According to SCAN, tetragonal PbCdSn2Te4 (I4/mmm, no. 139) (remark: doubtful: it includes the strain energy of another functional's geometry) has a formation energy of -0.3 eV per atom.
At the r2SCAN+rVV10 level, tetragonal ordered CsMgSb0.5As0.5 (P4mm, no. 99) shows a formation energy of -0.8 eV per atom.
According to vdW-DF-cx, orthorhombic Cs2Hg3S4 (Ibam, no. 72) has a formation energy of -0.7 eV per atom.
At the r2SCAN level, tetragonal Hf2SbO2 (I4/mmm, no. 139) shows a formation energy of -2.4 eV per atom.